Calculated properties

Compound  Space group  Theory  Result
Ta₂Ni₃B₂  Cmmm  DFT-r2SCAN  interband ε2 (3 eV) 17; interband ε2 (5 eV) 9.1
Ba2Zn3In2  C2/m  DFT-r2SCAN  interband ε2 (3 eV) 11; interband ε2 (5 eV) 4.6
Zr₂Pt₂Zn  P4/mbm  DFT-r2SCAN  interband ε2 (0.5 eV) 71; interband ε2 (0.75 eV) 63; interband ε2 (1 eV) 40; interband ε2 (1.25 eV) 28; interband ε2 (1.5 eV) 22; interband ε2 (2 eV) 15
MgZrInAl  Pmmm  DFT-r2SCAN  interband ε2 (0.5 eV) 18; interband ε2 (0.75 eV) 17; interband ε2 (1 eV) 17; interband ε2 (1.25 eV) 16; interband ε2 (1.5 eV) 17; interband ε2 (2 eV) 23
AuTaS₂  P6̄m2  DFT-r2SCAN  interband ε2 (0.5 eV) 0.00; interband ε2 (0.75 eV) 0.12; interband ε2 (1 eV) 3.3; interband ε2 (1.25 eV) 6.2; interband ε2 (1.5 eV) 8.3; interband ε2 (2 eV) 15
Au₃ZnGa₂  Pmmn  DFT-r2SCAN  interband ε2 (0.5 eV) 56; interband ε2 (0.75 eV) 42; interband ε2 (1 eV) 51; interband ε2 (1.25 eV) 55; interband ε2 (1.5 eV) 44; interband ε2 (2 eV) 30
TiNb2Ga4  I4/mmm  DFT-r2SCAN  interband ε2 (3 eV) 18; interband ε2 (5 eV) 11
NiHf₂S₄  Fd3̄m  DFT-r2SCAN  interband ε2 (3 eV) 7.1; interband ε2 (5 eV) 6.4
MgAgZn₄  F4̄3m  DFT-r2SCAN  interband ε2 (0.5 eV) 26; interband ε2 (0.75 eV) 21; interband ε2 (1 eV) 26; interband ε2 (1.25 eV) 46; interband ε2 (1.5 eV) 54; interband ε2 (2 eV) 45
TiVCo  Cmcm  DFT-r2SCAN  interband ε2 (3 eV) 25; interband ε2 (5 eV) 9.4
Ba₂Au₃SnGe₄  P4̄m2  DFT-r2SCAN  interband ε2 (3 eV) 14; interband ε2 (5 eV) 5.9
ZrTi2Fe  P4/mmm  DFT-r2SCAN  interband ε2 (0.5 eV) 62; interband ε2 (0.75 eV) 49; interband ε2 (1 eV) 35; interband ε2 (1.25 eV) 38; interband ε2 (1.5 eV) 31; interband ε2 (2 eV) 24